Ag3InAs2O8 (space group #12) was studied in r2SCAN (remark: has imaginary modes), where its minimum phonon frequency (negative if imaginary) equals -55 cm-1, its phonon cutoff frequency equals 874 cm-1 and its highest zone-centre LO frequency equals 874 cm-1.